DFT results

LaGaSi (Pmmm) was studied in hybrid DFT (HSE06), where its volume of the conventional unit cell (6 atoms) equals 134.0 Å³.

Within r2SCAN+rVV10, Cu<sub>2</sub>MgSiTeSe<sub>3</sub> (Pmn2<sub>1</sub>) is found to have a volume of the conventional unit cell of 368.5 Å³ and a number of atoms in the cell of 16.

rhombohedral Cr<sub>2</sub>S<sub>3</sub> was studied in DFT (r2SCAN), where its volume of the conventional unit cell (hexagonal axes, Z = 6) equals 516.6 Å³.

Within DFT (PBEsol), Ga<sub>6</sub>As<sub>2</sub>Sb<sub>3</sub>P (Cm) is found to have a volume of the conventional unit cell of 599.9 Å³ and a number of formula units Z of 2.

CsTi8Ta8C8P4Se8 (P-6m2) was studied in DFT (r2SCAN), where its volume of the conventional unit cell equals 662.3 Å³ and its number of formula units Z equals 1.

Within rev-vdW-DF2, GeAt<sub>2</sub> (P6<sub>3</sub>mc) is found to have a volume of the conventional unit cell (Z = 2) of 228.4 Å³ and a volume per atom of 38.06 Å³.

Within vdW-DF-cx, delta-NbN is found to have a volume of the conventional unit cell (8 atoms) of 85.10 Å³.

Within DFT (r2SCAN), Zr<sub>2</sub>CoGe<sub>2</sub> (C2/m) is found to have a volume of the conventional unit cell of 338.0 Å³, a number of atoms in the cell of 20 and a volume per atom of 16.90 Å³.

Within DFT (PBE), Ag<sub>2</sub>TaSbO<sub>6</sub> (R-3) is found to have a volume of the conventional unit cell (hexagonal axes, Z = 3) of 370.1 Å³.

Within DFT (PBEsol), BeZn<sub>4</sub>S<sub>4</sub>Se (R3m) is found to have a volume of the conventional unit cell (hexagonal axes, Z = 3) of 564.9 Å³.

MgTaO (P-3m1) was studied in DFT (r2SCAN), where its volume of the conventional unit cell (6 atoms) equals 78.66 Å³ and its volume per atom equals 13.11 Å³.

Within DFT (r2SCAN), pyrite FeS<sub>2</sub> is found to have a volume of the conventional unit cell of 157.7 Å³ and a number of formula units Z of 4.

BaAg2Se2 (P-3m1) was studied in DFT (PBE), where its volume of the conventional unit cell equals 138.3 Å³ and its number of atoms in the cell equals 5.

Within r2SCAN+rVV10, TiCo (Cmcm) is found to have a volume of the conventional unit cell of 206.8 Å³, a number of formula units Z of 8 and a volume per atom of 12.92 Å³.

AuZnGa2 (P21/m) was studied in DFT (r2SCAN), where its volume of the conventional unit cell (8 atoms) equals 139.0 Å³.

C<sub>10</sub>H<sub>4</sub>F<sub>2</sub>O<sub>2</sub>S (Pnma) was studied in r2SCAN+rVV10, where its volume of the conventional unit cell equals 828.0 Å³, its number of formula units Z equals 4 and its volume per atom equals 10.89 Å³.

Within hybrid DFT (HSE06), Bi8In3AlNb4O28 (P2/m) is found to have a volume of the conventional unit cell of 594.0 Å³ and a number of formula units Z of 1.

Within PET-OMat-S (machine-learned potential), Ba<sub>2</sub>Zn<sub>7</sub>Sn (P-4m2) is found to have a volume of the conventional unit cell of 236.3 Å³ and a number of atoms in the cell of 10.

HfPd2NiGe2 (P-4m2) was studied in MACE-MPA-0 (machine-learned potential), where its volume of the conventional unit cell equals 97.43 Å³ and its number of atoms in the cell equals 6.

Within r2SCAN+rVV10, InSnO<sub>2</sub>F (P4mm) is found to have a volume of the conventional unit cell of 75.95 Å³ and a number of atoms in the cell of 5.

Within DFT (r2SCAN), SiC (Pmn2<sub>1</sub>) is found to have a volume of the conventional unit cell (24 atoms) of 251.0 Å³.

Within DFT (PBE), L12 TaIr<sub>3</sub> is found to have a volume of the conventional unit cell of 60.42 Å³, a number of formula units Z of 1 and a volume per atom of 15.11 Å³.

CuHg2GaTe4 (Cm) was studied in hybrid DFT (HSE06), where its volume of the conventional unit cell equals 501.7 Å³, its number of formula units Z equals 2 and its volume per atom equals 31.35 Å³.

Within r2SCAN-L, Au<sub>3</sub>PS<sub>4</sub> (P-43m) is found to have a volume of the conventional unit cell (Z = 1) of 173.1 Å³.